Crystal; Space group; Functional; Result
orthorhombic SiGeO₄; Cmmm, orthorhombic; DFT (PBEsol); volume of the conventional unit cell (12 atoms) 104.4 Å³
NaSr15Ir8Ta8O48; I-4; DFT (r2SCAN); volume of the unit cell (Z = 2) 2010 Å³
orthorhombic Cr₃ZnB; Cmcm, orthorhombic; DFT (r2SCAN); volume of the conventional unit cell (Z = 4) 228.2 Å³
tetragonal ZrHfO₄; P4̄m2, tetragonal; PET-OMAD-S (machine-learned potential); unit cell volume (6 atoms) 65.87 Å³
hexagonal rubidium phosphide; P6₃/mmc, hexagonal; DFT (PBE); "unit cell volume (Z = 2) 337.3 Å³; volume per atom 42.16 Å³"
CaSnTi2O6; P4/mmm; DFT (PBE); "conventional cell volume 120.0 Å³; number of atoms in the cell 10"
tetragonal MnFe₃N; P4/mmm, tetragonal; MACE-MPA-0 (machine-learned potential); "unit cell volume (5 atoms) 52.81 Å³; volume per atom 10.56 Å³"
monoclinic IrSi₇O₁₆; C2, monoclinic; DFT (r2SCAN); cell volume V (Z = 2) 735.8 Å³
monoclinic Ag₅Au₂In₅(SO₄)₁₂; P2/m, monoclinic; hybrid DFT (HSE06); volume of the unit cell (72 atoms) 1089 Å³
cubic GaB₃N₄; P4̄3m, cubic; PET-OMAD-S (machine-learned potential); cell volume (8 atoms) 57.02 Å³
MgGa2Te4; P-42m; DFT (r2SCAN); "unit cell volume (7 atoms) 227.5 Å³; volume per atom 32.51 Å³"
rhombohedral perovskite BiAlO₃; -; DFT-LDA; conventional cell volume (hexagonal axes, 30 atoms) 324.6 Å³